Calculated properties

With r²SCAN, we obtain for monoclinic Au$_{8}$In$_{2}$Al (C2/m, monoclinic) a plasma frequency ω$_{p}$ of 6.29 eV, a root-mean-square Fermi velocity of 10.0 ×10⁵ m/s, a product of resistivity and mean free path of 13.2 ×10⁻¹⁶ Ω m², a lowest plasma frequency ω$_{p}$ of 5.70 eV, a largest intraband plasma frequency of 7.07 eV and a ρλ along the most favorable axis of 11.2 ×10⁻¹⁶ Ω m².

With r2SCAN+rVV10, we obtain for triclinic Bi(N$_{3}$)$_{3}$ (P$\bar{1}$, triclinic) an elastic tensor component C$_{44}$ of 14.5 GPa, an elastic tensor component C$_{55}$ of 14.5 GPa, an elastic tensor component C$_{66}$ of 13.1 GPa, an elastic tensor component C$_{14}$ of 1.3 GPa, an elastic tensor component C$_{15}$ of -2.4 GPa and an elastic tensor component C$_{16}$ of -5.8 GPa.

Calculations on cristobalite-type BAsO4 (I-4) (temperature: 300) with HSE06 yield a HSE06 κ$_{ph}$(300 K) along the crystallographic c axis from the Peierls–Boltzmann equation of 35.68 W/m-K.

With r²SCAN, we obtain for trigonal MnCo$_{4}$Ru$_{2}$B$_{5}$ (P$\bar{3}$m1, trigonal) a net spin moment of 0.00 Bohr magnetons per atom.

Calculations on tetragonal HfZr$_{4}$Ag (P4/mmm, tetragonal) with GGA-PBEsol yield a C33 of 141.7 GPa, a C44 of 57.29 GPa, a direction-averaged Drude plasma frequency of 3.616 eV, an ω$_{p}$ (basal plane) of 3.970 eV, an orientation-averaged ρλ product of 12.54 10⁻¹⁶ Ω m² and a ρλ figure of merit for basal-plane transport of 10.24 10⁻¹⁶ Ω m².

Calculations on orthorhombic ScInSe$_{3}$ (Cmc2$_{1}$, orthorhombic) with HSE06 yield a computed smallest direct gap of 1.84 eV and a bandgap calculated with spin–orbit coupling (SOC) of 1.31 eV.

With r²SCAN, we obtain for trigonal Li$_{2}$AmN$_{2}$ (P$\bar{3}$m1, trigonal) a modulus of the Am atomic spin moment with SO coupling of 4.82 μ_B, a modulus of the N atomic spin moment with SO coupling of 0.27 μ_B and a total m$_{s}$ (with SOC) of 4.85 μB per formula unit.

With r²SCAN, we obtain for hexagonal Ti$_{6}$NiAl$_{2}$ (P$\bar{6}$2m, hexagonal) a cell length a of 7.396 Å and a lattice parameter c of 3.068 Å.

With r2SCAN with HSE06 band edges, we obtain for a vanadium-on-Dy substitution in monoclinic Dy$_{2}$OS$_{2}$ (P2$_{1}$/c, monoclinic) (Wyckoff position 4e at (0.08, 0.14, 0.32)) a no-phonon line energy for hole trapping by the defect in charge state -1 of 2.11 eV, a reorganization energy for hole capture by the q = -1 defect of 0.81 eV, a mean phonon energy of the q → q + 1 hole-capture transition with q = -1 of 40 meV, a Huang–Rhys factor S (lower bound, hole capture, q = -1) of 20.1, a classical barrier ΔE$_{b}$ for non-radiative hole capture in the -1 charge state of 0.52 eV and a luminescence band maximum for radiative capture of a hole by the defect with charge -1 of 1.30 eV.

With r²SCAN, we obtain for CaNb3Se6 (P63/mcm) an EFG tensor eigenvalue V$_{zz}$ for Ca of -2.33 ×10²¹ V/m², an EFG asymmetry (Ca) of 0.00, a Ca NQCC (absolute value) of 2.30 MHz, a highest ν$_{NQR}$(Ca) of 0.493 MHz, an EFG tensor eigenvalue V$_{zz}$ for Se of -4.83 ×10²¹ V/m² and an EFG asymmetry (Se) of 0.27.

Calculations on tetragonal Hf$_{2}$TiFe$_{3}$ (P4/mmm, tetragonal) with r²SCAN yield a colour parameter L* of 77, an a* coordinate in CIELAB color space of -1, a CIE b* of -3 and a C* of 3.

With GGA-PBEsol, we obtain for cubic Lu$_{2}$AgHg (Fm$\bar{3}$m, cubic) a bulk modulus of 84 GPa.

With r²SCAN, we obtain for tetragonal Ag$_{4}$SiO$_{4}$ (P4$_{2}$/n, tetragonal) a density of states effective mass for electrons of 0.85 m_0, a N$_{c}$ at 300 K of 2e+19 per cm³, an energy separation to the next conduction band of 0.79 eV, a hole mass of 1.3 m_0, a DOS effective mass m*$_{DOS}$ (holes) of 2.1 m_0 and a 300 K effective density of valence-band states N$_{V}$ of 7.5e+19 per cm³.

Calculations on orthorhombic Pt$_{3}$Cu$_{4}$Zn (Immm, orthorhombic) with r²SCAN yield a heat of formation of -0.26 eV atom⁻¹.

Calculations on Na2Sb4O7 (C2/c) with HSE06 yield a computed smallest direct gap of 4.25 eV, a bandgap calculated with spin–orbit coupling (SOC) of 4.03 eV and a computed lowest direct energy gap with spin–orbit effects of 4.24 eV.

With r2SCAN+rVV10, we obtain for monoclinic Ni(NH$_{3}$)$_{2}$C$_{2}$O$_{4}$ (C2/m, monoclinic) a G-modulus of 10 GPa and an elastic modulus (E) of 27 GPa.